PBEsol gives Ga2AlInAsP3 (Cm) a unit cell volume of 352.2 Å³ and a number of atoms in the cell of 16.

PET-OMat-S (machine-learned potential) gives CrNbN2 (Fd-3m) a unit cell volume (64 atoms) of 632.0 Å³.

r2SCAN predicts that UAl3 (Pm-3m) (remark: not the ground state) has a unit cell volume (4 atoms) of 78.54 Å³ and a volume per atom of 19.63 Å³.

MACE-MPA-0 (machine-learned potential) predicts that Bi₂O₂Se (Fmmm, #69) has a unit cell volume (20 atoms) of 381.3 Å³.

PET-OMAD-S (machine-learned potential) predicts that TaV₃Cu₂ (C2/m, #12) has a unit cell volume of 317.3 Å³ and a number of atoms in the cell of 24.

PBEsol gives Mo2Cr2C3 (C2/m) a unit cell volume of 144.5 Å³, a number of atoms in the cell of 14 and a volume per atom of 10.32 Å³.

WC gives galena (PbS) (Fm-3m) a unit cell volume of 206.1 Å³ and a number of atoms in the cell of 8.

PET-OMAD-S (machine-learned potential) predicts that rock-salt ScSb (Fm3̄m, #225) has a unit cell volume (8 atoms) of 195.4 Å³.

r2SCAN gives Ba7Fe7F34 (C2/m) a unit cell volume of 1453 Å³, a number of atoms in the cell of 96 and a volume per atom of 15.14 Å³.

r2SCAN+rVV10 gives NaHSe (R3̄m, #166) a unit cell volume (hexagonal axes, Z = 6) of 338.2 Å³.

PBEsol gives HgMgSeTe (P4/mmm, #123) a unit cell volume of 97.70 Å³ and a number of formula units Z of 1.

r2SCAN+rVV10 predicts that MgCdTe₂ (P4̄m2, #115) has a unit cell volume of 135.9 Å³, a number of formula units Z of 1 and a volume per atom of 33.97 Å³.